DFT results

Within DFT (PBE), AlScO₃ [C2/m] is found to have a cell volume (20 atoms) of 229.9 Å³.

MgCdO₂ [Pmmn] was studied in MACE-MPA-0 (machine-learned potential), where its unit cell volume equals 93.54 Å³, its number of formula units Z equals 2 and its volume per atom equals 11.69 Å³.

Ga₂Te₅ [C2/m] was studied in r2SCAN+D3(BJ), where its cell volume V equals 448.0 Å³, its number of atoms in the cell equals 14 and its volume per atom equals 32.00 Å³.

SrAu₁₁Sn [C2/m] was studied in r2SCAN meta-GGA, where its unit cell volume equals 516.9 Å³ and its number of atoms in the cell equals 26.